Calculated properties

Zr4FeN2 (Cmcm) | r2SCAN | maximum local moment m_max: 1.82 μ_B | saturation magnetic polarisation J_s: 0.00 T | absolute value of the spin polarization at E_F: 0.00 % | ferromagnetic stabilization energy relative to the lowest competing magnetic order: -21 meV per magnetic atom
Ni2O(OH)2 (R-3m) | HSE06+D3 | maximum local moment m_max: 1.70 μ_B | saturation magnetic polarisation J_s: 0.00 T | ferromagnetic stabilization energy relative to the lowest competing magnetic order: -53 meV per magnetic atom
Ti2VFe3Ge3 (Pnma) | r2SCAN (remark: the magnetic order is undecided) | maximum local moment m_max: 2.47 μ_B | saturation magnetic polarisation J_s: 0.00 T | absolute value of the spin polarization at E_F: 0.00 % | ferromagnetic stabilization energy relative to the lowest competing magnetic order: -1 meV per magnetic atom
CsNiO2 (C2/m) | r2SCAN+U (remark: the magnetic order is undecided) | maximum local moment m_max: 0.82 μ_B | saturation magnetic polarisation J_s: 0.13 T | ferromagnetic stabilization energy relative to the lowest competing magnetic order: 0.0 meV per magnetic atom